Simulation summary

LiCd2Zn2AlS6 (No. 4)
functional: r²SCAN+rVV10
cell volume: 508.6 Å³
number of formula units Z: 2

Y4CuAg (P4/mmm)
functional: r²SCAN
volume of the conventional unit cell (6 atoms): 157.0 Å³
volume per atom: 26.16 Å³

V3Ni2Pd2As4 (Pm)
functional: r²SCAN
unit cell volume (Z = 1): 167.3 Å³

Bi12In19IrO48 (No. 2)
functional: r²SCANh
conventional cell volume (80 atoms): 1174 Å³

Hf4Au4In3Ga (No. 215)
functional: HSE06
volume of the conventional unit cell: 260.4 Å³
number of formula units Z: 1

Al3P2As (No. 8)
functional: MACE-MPA-0 (machine-learned potential)
unit cell volume: 515.6 Å³
number of atoms in the cell: 24

Ta7CrAu4 (No. 107)
functional: r²SCAN
unit cell volume: 412.2 Å³
number of formula units Z: 2
volume per atom: 17.17 Å³

ZrGe3Si2N8 (No. 5)
functional: PET-OMAD-S (machine-learned potential)
unit cell volume (Z = 2): 313.8 Å³

SnSi3 (No. 25)
functional: r²SCAN
volume of the conventional unit cell: 187.0 Å³
number of formula units Z: 2

Bi2Mo2O9 (P21/c)
functional: rev-vdW-DF2
cell volume (Z = 8): 1550 Å³

InAu2Sb (No. 166)
functional: PBEsol
cell volume (hexagonal axes, 12 atoms): 267.0 Å³

BaPbH6 (No. 166)
functional: PBE
volume of the unit cell (hexagonal axes, 24 atoms): 338.4 Å³